DFT results

| formula | symmetry | functional | result |
|---|---|---|---|
| Ba2Pb2SbSe2Br | I4/mmm | HISS | unit cell volume 570.6 Å³; number of atoms in the cell 16 |
| AgCu8 | #139 | GFN1-xTB (tight binding) | unit cell volume 262.1 Å³; number of atoms in the cell 18 |
| LiAl(CN2)2 | #58 | r²SCAN | unit cell volume 157.1 Å³; number of atoms in the cell 16 |
| Sc2In2BN5 | R3m | PET-OMat-S (machine-learned potential) | unit cell volume (hexagonal axes) 328.4 Å³; number of formula units Z 3; volume per atom 10.95 Å³ |
| HfSTe | #187 | PBE+D3(BJ) | unit cell volume 147.1 Å³; number of atoms in the cell 6 |
| Rb5LiPu6Cl36 | R3 | r²SCAN+U | unit cell volume (hexagonal axes) 4856 Å³; number of formula units Z 3; volume per atom 33.72 Å³ |
| NaI | #194 | r²SCAN | unit cell volume (Z = 2) 164.3 Å³ |
| RuPtGa2 | #225 | HISS | unit cell volume (Z = 4) 219.6 Å³; volume per atom 13.72 Å³ |